Calculated properties

Formula & Theory & Remark & Cahill-Pohl minimum thermal conductivity at 300 K [W/(m K)] & Cahill-Pohl minimum thermal conductivity at high temperature [W/(m K)] & Longitudinal speed of sound [km/s] & Transverse speed of sound [km/s] \\
\hline
amorphous SiN:H (74 at.% Si, 6 at.% N and 20 at.% H, 2.265 g/cc) & r2SCAN+rVV10 & a learned potential made the glass & 1.1 & 1.4 & 7.30 & 4.10 \\
amorphous Hf80Mg12Sr8 oxynitride with 6% N & r2SCAN+rVV10 & a learned potential made the glass & 0.91 & 1.0 & 4.83 & 2.50 \\
amorphous Ga19Si11Te51Se19 & r2SCAN+rVV10 & a learned potential made the glass; its conductivities tend to be high & 0.26 & 0.26 & 2.31 & 1.30 \\
amorphous GeAsPSe (atomic ratio Ge:As:P:Se = 16:18:7:59) & r2SCAN+rVV10 & a learned potential made the glass; its conductivities tend to be high & 0.27 & 0.27 & 2.24 & 1.21 \\